Calculated properties

We ran SevenNet-0 (machine-learned potential) on AlIn3O6 (space group Imm2) and found that its conventional cell volume is 531.2 Å³, its number of formula units Z is 4 and its volume per atom is 13.28 Å³.
We ran r2SCAN+rVV10 on Bi2Te3-type In2Te3 (space group R-3m) and found that its volume of the conventional unit cell (hexagonal axes) is 463.1 Å³, its number of formula units Z is 3 and its volume per atom is 30.87 Å³.